DFT results

When CrMn3Ni2 [No. 38] is calculated with DFT (r2SCAN) (remark: doubtful: two programs disagree under PBEsol), the extinction coefficient at 589 nm is 5.604 and the extinction coefficient at 193 nm is 2.220.
When Zr4RuCo [No. 97] is calculated with DFT (PBEsol) (remark: doubtful: two programs disagree under PBEsol), the extinction coefficient at 589 nm is 3.810.